r2SCAN meta-GGA run on orthorhombic Sc3HfP4 in Cmmm finished: ε2 at 3 eV excluding the intraband (Drude) term = 12, ε2 at 5 eV excluding the intraband (Drude) term = 9.4
evGW@r²SCAN run on monoclinic In3Al3As4P2 in Cm, at 2 GPa finished: computed Eg (direct) = 1.978 eV
r2SCAN meta-GGA run on orthorhombic Ni3AuN in Pmmm finished: real part of the dielectric constant at a wavelength of 633 nm = -5.7, imaginary part of the dielectric function at 633 nm = 19
r2SCAN meta-GGA run on orthorhombic dinickel germanide in Pnma finished: percent change in lattice parameter a per 1% change in volume = 0.59, Δb/b (%) per 1% ΔV/V = 0.18, per cent change in c-axis length for a unit-cell volume change of 1 per cent = 0.24
r2SCAN meta-GGA run on Ni5Zn4Al in P4/mmm finished: unscreened Drude plasma energy = 5.94 eV, lowest unscreened intraband plasma energy over electric-field directions = 5.06 eV, lowest bulk plasmon energy = 15.50 eV, plasmonic quality factor −ε1/ε2 at 633 nm = 0.59, solar absorptance at zero transmittance = 37 %, T_lum (film thickness 10 nm) = 37 %
HSE06's gap, shifted by Allen-Heine-Cardona theory (r²SCAN) and a learned potential's expansion (of a structure that only it relaxed) run on tetragonal Mg2SeS in P-4m2 finished: renormalised energy gap at 300 K based on r2SCAN phonons = 3.41 eV
r²SCAN with HSE06's shift run on bismuth silicon zinc oxide glass (Si/(Bi+Si+Zn) = 0.31, Zn/(Bi+Si+Zn) = 0.12) (remark: a learned potential made the glass) finished: computed optical band gap (Tauc) = 3.696 eV, n (λ = 633 nm) = 2.121
strained cells' levels (r²SCAN, without spin-orbit coupling) run on rhombohedral HgZnSeS in R3m finished: hole deformation potential = 2.9 eV
r2SCAN meta-GGA run on tetragonal FeZn in P4/mmm finished: energy above the convex hull of competing phases = 10 meV/atom, N(EF) = 0.40 per eV per atom
r²SCAN+rVV10 run on rhombohedral Ba4US6 in R-3c finished: m*_DOS (electrons) = 6.1 m_e, conduction band effective density of states Nc at 300 K = 3.8e+20 cm^-3, energy separation to the next conduction band of the same spin = 0.00 eV, hole eff. mass = 26 m_e, hole density-of-states effective mass = 8.3 m_e, valence band effective density of states Nv at 300 K = 6e+20 cm^-3
r2SCAN meta-GGA run on (Cu0.625In0.375)2O in Pn-3m, substitutionally disordered alloy (remark: The cell didn't keep the structure that is given, since its atoms moved up to 2.3 Å from their sites and it was strained by 8%, so its values are those of a distorted form) finished: average Cu–O bond length = 1.87 Å, average In–O bond length = 2.52 Å
r2SCAN meta-GGA run on CrGe in P213 finished: mean linear expansion coefficient α at 100 K = 15.1 ppm/°C, mean linear expansion coefficient α at 200 K = 21.0 ppm/°C, mean linear expansion coefficient α at 300 K = 23.0 ppm/°C, mean linear expansion coefficient α at 400 K = 23.0 ppm/°C, mean linear expansion coefficient α at 500 K = 23.0 ppm/°C, mean linear expansion coefficient α at 700 K = 24.0 ppm/°C
r2SCAN meta-GGA run on Zn3(VO)2(PO4)4 in Fmm2 finished: E_above_hull = 48 meV/atom, cohesion energy = 5.15 eV atom⁻¹, crystal density = 3.39 g/cm³
r2SCAN meta-GGA run on trigonal BiRhTiO6 in P312 finished: DOS at the Fermi level (SOC included) = 0.30 per eV per atom
r2SCAN meta-GGA run on hexagonal SrZnOTe in P63mc finished: B0 = 52 GPa
r2SCAN meta-GGA run on orthorhombic Y3NbO7 in C2221 finished: C11 = 183 GPa, C12 = 76.4 GPa, C13 = 107 GPa, C22 = 292 GPa, C23 = 110 GPa, C33 = 308 GPa
r2SCAN meta-GGA run on CuPt-type InGaP2 finished: dE_g/dT at 300 K = -0.35 meV/K, energy gap shift due to zero-point motion = -72 meV, band-gap renormalisation ΔEg at T = 300 K = -140 meV, thermal shift of the energy gap on going from 0 to 300 K = -68 meV, isotropic average of the electronic dielectric tensor = 9.70
HSE06+D3(BJ) run on monoclinic AsOF in P21 finished: volume per atom = 17.0 Å3/atom
r2SCAN meta-GGA run on Bi2O2S in Pnnm finished: volume per atom = 18.1 Å3/atom
r2SCAN meta-GGA run on monoclinic lithium ruthenate in C2/c finished: E_above_hull = 0.0 meV/atom, cohesion energy = 4.71 eV atom⁻¹, crystal density = 5.21 g/cm³
PBEsol+U, on the structure from r²SCAN+U, of the electrons alone, at long wavelengths run on monoclinic Fe3(P2O7)2 in P21/c finished: Δn = 0.087, refr. index = 1.992
r2SCAN meta-GGA run on rhombohedral potassium hexahydroxostannate(IV) in R-3 finished: B0 = 39 GPa
r²SCAN with HSE06 band edges run on delafossite AgRhO2 in R-3m, interstitial O, in the growth that favours it most finished: formation energy at the VBM for charge state 0 = 2.96 eV
r²SCAN+U run on tetragonal RaCrF4 in I4/mcm finished: Weiss temperature = -0.90 K